With r2SCAN+rVV10, we obtain for LaAuTe2 (space group Pbcm) a phonon cutoff frequency of 164 1/cm, a centroid of the phonon DOS of 94 1/cm, a Debye temperature θD from the average phonon frequency of 180 K, a widest phononic band gap of 0 1/cm, a zero-point energy correction of 17.5 meV/atom and a constant-volume specific heat (Cv, 298 K) of 0.165 J/(g K). Calculations on La₂Ba₂O₅ (space group Pnma, #62) with r2SCAN yield a phonon cutoff frequency of 570 1/cm, a centroid of the phonon DOS of 211 1/cm, a Debye temperature θD from the average phonon frequency of 404 K, a widest phononic band gap of 67 1/cm, a zero-point energy correction of 39.2 meV/atom and a constant-volume specific heat (Cv, 298 K) of 0.318 J/(g K).